Simulation summary

r2SCAN+rVV10 gives Ag2AuGeSe4 (I-4, tetragonal) an electric field gradient (EFG) Vzz at germanium nuclei of 0.07 ×10²¹ V/m², an asymmetry parameter of the electric field gradient at Ge of 0.00, a size of the Ge NMR quadrupolar coupling CQ of 0.320 MHz, a maximum germanium nuclear quadrupole resonance (NQR) frequency of 0.053 MHz, an electric field gradient (EFG) Vzz at selenium nuclei of 25.9 ×10²¹ V/m² and an asymmetry parameter of the electric field gradient at Se of 0.39. r2SCAN gives LuBi3O6 (R-3) an electric field gradient (EFG) Vzz at bismuth nuclei of 36.5 ×10²¹ V/m², an asymmetry parameter of the electric field gradient at Bi of 0.95, a size of the Bi NMR quadrupolar coupling CQ of 372 MHz and a maximum bismuth nuclear quadrupole resonance (NQR) frequency of 57.2 MHz. r2SCAN+rVV10 predicts that Ag2MgSnSe4 (I-42m) has an electric field gradient (EFG) Vzz at silver nuclei of -3.61 ×10²¹ V/m², an asymmetry parameter of the electric field gradient at Ag of 0.00, an electric field gradient (EFG) Vzz at magnesium nuclei of 0.51 ×10²¹ V/m², an asymmetry parameter of the electric field gradient at Mg of 0.00, a size of the Mg NMR quadrupolar coupling CQ of 2.47 MHz and a maximum magnesium nuclear quadrupole resonance (NQR) frequency of 0.741 MHz. r2SCAN+rVV10 gives TlBiSeS (R3m) an electric field gradient (EFG) Vzz at selenium nuclei of 1.08 ×10²¹ V/m², an asymmetry parameter of the electric field gradient at Se of 0.00, an electric field gradient (EFG) Vzz at sulfur nuclei of -1.10 ×10²¹ V/m², an asymmetry parameter of the electric field gradient at S of 0.00, a size of the S NMR quadrupolar coupling CQ of 1.84 MHz and a maximum sulfur nuclear quadrupole resonance (NQR) frequency of 0.921 MHz. r2SCAN gives Y2Co2Sn (C2/c) an electric field gradient (EFG) Vzz at tin nuclei of -5.87 ×10²¹ V/m² and an asymmetry parameter of the electric field gradient at Sn of 0.06. r2SCAN gives BaNi2Sn2 (C2/m, monoclinic) an electric field gradient (EFG) Vzz at barium nuclei of -10.4 ×10²¹ V/m², an asymmetry parameter of the electric field gradient at Ba of 0.28, a size of the Ba NMR quadrupolar coupling CQ of 59.3 MHz, a maximum barium nuclear quadrupole resonance (NQR) frequency of 30.1 MHz, an electric field gradient (EFG) Vzz at nickel nuclei of -2.17 ×10²¹ V/m² and an asymmetry parameter of the electric field gradient at Ni of 0.90. r2SCAN gives Sc5Ga2Te2 (Cmce, orthorhombic) an electric field gradient (EFG) Vzz at gallium nuclei of 4.72 ×10²¹ V/m², an asymmetry parameter of the electric field gradient at Ga of 0.07, a size of the Ga NMR quadrupolar coupling CQ of 19.5 MHz, a maximum gallium nuclear quadrupole resonance (NQR) frequency of 9.77 MHz, an electric field gradient (EFG) Vzz at tellurium nuclei of -3.63 ×10²¹ V/m² and an asymmetry parameter of the electric field gradient at Te of 0.45. r2SCAN predicts that Nb3Ir4Zn (P4/mmm, tetragonal) has an electric field gradient (EFG) Vzz at zinc nuclei of -0.40 ×10²¹ V/m², an asymmetry parameter of the electric field gradient at Zn of 0.00, a size of the Zn NMR quadrupolar coupling CQ of 1.17 MHz and a maximum zinc nuclear quadrupole resonance (NQR) frequency of 0.351 MHz.